Al4AsS3 in I4/mmm, +3.6% uniaxial strain along [001] by r²SCAN (remark: without LO-TO splitting) → ω_max(Γ) 300 1/cm
Al3BN2P2 in P-4m2, +2.4% biaxial strain in the (001) plane by HISS (remark: without LO-TO splitting) → ω_max(Γ) 749 1/cm